DFT results

r²SCAN+SOC predicts that MgCd3Te4 (space group No. 25) has a cell volume (8 atoms) of 279.0 Å³ and a volume per atom of 34.87 Å³.
r²SCAN+D3(BJ) predicts that 9R copper has a cell volume (hexagonal axes, 9 atoms) of 100.4 Å³ and a volume per atom of 11.16 Å³.
r²SCAN gives Ag3In2 (space group C2/m) a cell volume (10 atoms) of 206.7 Å³.
GGA-PBEsol gives WRhNiAg (space group P4mm) a cell volume of 55.76 Å³ and a number of atoms in the cell of 4.
r²SCAN+rVV10 predicts that Ge5Sb4I10 (space group P-3m1) has a cell volume of 666.9 Å³, a number of formula units Z of 1 and a volume per atom of 35.10 Å³.
GGA-PBEsol gives PdNi3Ge4 (space group No. 6) a cell volume (8 atoms) of 110.4 Å³ and a volume per atom of 13.80 Å³.
r²SCAN gives Ca5Mg4Ag (space group No. 123) a cell volume of 299.1 Å³, a number of formula units Z of 1 and a volume per atom of 29.91 Å³.
r²SCAN predicts that SrCa2Ag4 (space group No. 71) has a cell volume of 375.3 Å³, a number of atoms in the cell of 14 and a volume per atom of 26.81 Å³.
GGA-PBEsol gives BaInAlTe4 (space group No. 125) a cell volume of 503.9 Å³ and a number of atoms in the cell of 14.
r²SCAN+rVV10 gives pyrazine (C4H4N2) a cell volume (20 atoms) of 189.6 Å³.
GGA-PBEsol predicts that BeZnGe2As4 (space group No. 82) has a cell volume of 334.9 Å³ and a number of atoms in the cell of 16.
r²SCAN gives Pb3P4O13 (space group P-1) a cell volume (Z = 2) of 556.0 Å³ and a volume per atom of 13.90 Å³.
PET-OMat-S (machine-learned potential) gives MgCu2-type lanthanum dialuminide a cell volume (Z = 8) of 542.0 Å³.
r²SCAN gives Fe2Co3Ge (space group Cmmm) a cell volume (12 atoms) of 139.7 Å³.
r²SCAN gives Ba2GeP4 (space group No. 122) a cell volume (Z = 4) of 754.0 Å³.
r²SCAN gives Ba2LuAsO6 (space group No. 225) a cell volume (40 atoms) of 538.1 Å³.
PET-MAD-S 1.6 (machine-learned potential) predicts that full-Heusler TiRu2Al has a cell volume of 221.9 Å³ and a number of atoms in the cell of 16.
r²SCAN gives InAl2AsSb2 (space group Imm2) a cell volume of 347.0 Å³, a number of atoms in the cell of 12 and a volume per atom of 28.92 Å³.
rev-vdW-DF2 predicts that Sc2BiSe (space group R-3m) has a cell volume (hexagonal axes, 12 atoms) of 284.2 Å³.
r²SCAN+rVV10 predicts that CaAgUSe4 (space group No. 74) has a cell volume of 792.7 Å³ and a number of formula units Z of 4.
MACE-MPA-0 (machine-learned potential) predicts that Pt2Ni3Al5 (space group No. 123) has a cell volume (10 atoms) of 130.2 Å³.
r²SCAN+rVV10 predicts that CuZn3Po4 (space group P-43m) has a cell volume of 239.8 Å³ and a number of atoms in the cell of 8.
r²SCAN predicts that RuTaCN (space group No. 38) has a cell volume of 168.3 Å³, a number of formula units Z of 4 and a volume per atom of 10.52 Å³.
DFT-LDA gives Ga6PAs5 (space group No. 21) a cell volume (24 atoms) of 522.4 Å³.